DFT results

At the DFT-PBEsol level, Heusler TmCu2In shows a volume of the unit cell of 278.2 Å³ and a number of atoms in the cell of 16.

According to vdW-DF2, CaIn2S3O in Cm, no. 8 has a conventional cell volume (14 atoms) of 324.1 Å³.

At the MS1 level, Rb2ZrBr6 in Fm-3m, no. 225 shows a cell volume (36 atoms) of 1316 Å³.

According to revPBE, Li2MoO3(TeO3) in P21/c has a unit cell volume of 535.2 Å³ and a number of atoms in the cell of 40.

According to DFT-r2SCAN, A15 Zr3Au in Pm-3n has a volume of the conventional unit cell (Z = 2) of 167.1 Å³ and a volume per atom of 20.89 Å³.

According to DFT-r2SCAN, terbium dodecaboride (TbB12) in Fm-3m, no. 225 has a cell volume V (52 atoms) of 417.2 Å³.

According to r2SCAN+D3(BJ), zinc aluminum selenide (ZnAl2Se4) in R-3m, no. 166 has a cell volume V (hexagonal axes, 21 atoms) of 488.0 Å³ and a volume per atom of 23.24 Å³.

At the r2SCAN+D3(BJ) level, C2H2N4O12 in P2_1/c, no. 14 shows a unit cell volume (Z = 2) of 449.0 Å³ and a volume per atom of 11.23 Å³.

According to MACE-MPA-0 (machine-learned potential), Ir2Pt7 in P-31m, no. 162 has a unit cell volume (9 atoms) of 138.0 Å³.

At the WC level, lanthanum aluminum germanide (LaAlGe) in P-6m2, no. 187 shows a unit-cell volume of 69.03 Å³ and a number of formula units Z of 1.

At the DFT-r2SCAN level, Zr11N15 in C2/m, no. 12 shows a cell volume V (52 atoms) of 711.9 Å³.

According to r2SCAN+U, MgTiO(BO3) in Pmc21 has a cell volume V of 276.9 Å³ and a number of atoms in the cell of 28.